Simulation summary

Crystal; Space group; Theory; Remark; Result
CoNiTaTe₂; Pnma; r2SCAN+rVV10; -; "cell volume 393.8 Å³; number of formula units Z 4"
MgO₂Zn; Pna2₁; DFT-r2SCAN; -; "cell volume 189.0 Å³; number of formula units Z 4; volume per atom 11.81 Å³"
Cu₄Ge₂Zr₃; P-62m; DFT (LDA); -; "cell volume 135.9 Å³; number of atoms in the cell 9"
Fe2NiBe3; P63/mmc; DFT-PBE; -; cell volume (Z = 2) 110.5 Å³
MgNiO2; I41/amd; DFT-r2SCAN; not the ground state; "cell volume 147.1 Å³; number of atoms in the cell 16"
Hf3Se; I-4; MACE-MPA-0 (machine-learned potential); -; "cell volume 646.8 Å³; number of formula units Z 8"
SSn₂Te; P4/mmm; PBE+U; -; "cell volume 116.8 Å³; number of formula units Z 1"
AuPd₃; Pmm2; optB88-vdW; -; "cell volume 63.94 Å³; number of atoms in the cell 4"